We ran r²SCAN on LaAlGe2O7 in P21/c, No. 14 and found that its electron effective mass m* is 0.44 m_e.
When NbO2 in P21/c is calculated with r²SCAN, the static εr is 28.4. As measured, NbO2 (low-temperature phase (distorted rutile), I41/a) has a static permittivity of 28 (in the basal plane, 298 K, IR reflectance oscillator fit).
When CuZr2Se4 in Fd-3m, No. 227 is calculated with r²SCAN, the bare intraband plasma frequency ħω_p is 2.95 eV, the ħω of the lowest plasmon is 18.24 eV, the solar absorptance at zero transmittance is 65 %, the visible light transmittance of a 10 nm film is 41 % and the interband ε2 averaged over 800–2500 nm is 3.4.
When C4Br4S3 in P-1, No. 2 (biaxial ε∥ = -1.5%, (010) plane) is calculated with rVV10 (remark: doubtful), the direction-averaged hole mass mh (harmonic mean) is 2.995 m_e.
When an oxygen-on-phosphorus substitution in a sheet of GeP (germanium phosphide) (1 out of 18) is calculated with LDA (remark: doubtful), the vacuum work function is 4.92 eV.
We ran r2SCAN+rVV10 on the (11-20) surface of KGeO6I in P312 (10.1 Å film) and found that its surface energy per unit area is 1.12 J m-2.
When Cd2AuPuO6 in C2/m, No. 12 is calculated with r2SCAN shifted to the HSE06 gap, the direct absorption onset at α = 1 μm⁻¹ is 3.32 eV, the calculated absorption onset relative to the band gap is 0.46 eV, the direct absorption onset at α = 10 μm⁻¹ is 4.72 eV, the linear absorption coefficient (direct transitions, 589 nm) is 0.00 per μm and the ideal solar cell efficiency for a 0.5 μm thick absorber with direct absorption only is 2.0 %.
When MgZr2In3 in Cmmm, No. 65 is calculated with r²SCAN, the stiffness coefficient c44 is 63.3 GPa, the stiffness coefficient c55 is 75.2 GPa and the stiffness coefficient c66 is 51.6 GPa.